Simulation summary

Formula, Symmetry, System, Method, Result
ScMnAsO, P4/nmm, "+1% biaxial strain in the (001) plane, other dimensions held", r2SCAN, DOS within ~0.2 eV of EF 0.423 states/eV per atom; degree of spin polarisation around EF 7.16 %; largest atomic spin magnetic moment 3.737 μ_B; strain energy 1.629 meV/atom; direction-averaged in-plane stress σip (positive for tension) 1.807 GPa
MnNiSeS, Pmm2, +2% uniaxial strain along [010], LDA, DOS within ~0.2 eV of EF 0.636 states/eV per atom; mean Fermi velocity ⟨vF⟩ 2.755 10⁵ m/s
orthorhombic B4Mn, Immm, -, N12, DOS within ~0.2 eV of EF 0.163 states/eV per atom; degree of spin polarisation around EF -21.46 %; largest atomic spin magnetic moment 0.542 μ_B
tetragonal CuO, P42/mmc, -1.2% uniaxial strain along [001], PBEsol, DOS within ~0.2 eV of EF 0.538 states/eV per atom; mean Fermi velocity ⟨vF⟩ 3.094 10⁵ m/s; orientationally averaged unscreened plasma frequency 3.730 eV; ab-plane unscreened plasma frequency 3.156 eV; Drude plasma energy ħω_p along the c axis 4.670 eV; directionally averaged resistivity–mean free path product 11.88 10⁻¹⁶ Ω m²